Simulation summary

With r2SCAN meta-GGA, we obtain for potassium nonachloroditungstate(III) [R32, no. 155] a unit cell volume (hexagonal axes) of 1330 Å³, a number of atoms in the cell of 42 and a volume per atom of 31.66 Å³.
Calculations on ScOsO4 [I-4m2] with HSE06 hybrid DFT yield a unit cell volume of 152.2 Å³ and a number of formula units Z of 2.
With r2SCAN meta-GGA, we obtain for Pt2CuSi [P4/mmm] a unit cell volume of 54.88 Å³, a number of atoms in the cell of 4 and a volume per atom of 13.72 Å³.
With revPBE+D3, we obtain for rhombohedral titanium trifluoride a unit cell volume (hexagonal axes, Z = 6) of 348.5 Å³.